{"compound": "Ca2OPo", "space_group": "P4/nmm", "method": "PET-MAD-S 1.6 (machine-learned potential)", "volume of the unit cell [Å³]": 189.8, "number of formula units Z": 2}
{"compound": "α-MoB₂", "space_group": "P6/mmm", "method": "DFT (PBEsol)", "unit cell volume (3 atoms) [Å³]": 25.87, "volume per atom [Å³]": 8.624}
{"compound": "PtYGe", "space_group": "Imm2", "method": "DFT (r2SCAN)", "unit-cell volume (Z = 12) [Å³]": 698.4, "volume per atom [Å³]": 19.40}
{"compound": "RhLiS₂", "space_group": "P3̄m1", "method": "PET-OMat-S (machine-learned potential)", "cell volume [Å³]": 63.52, "number of formula units Z": 1, "volume per atom [Å³]": 15.88}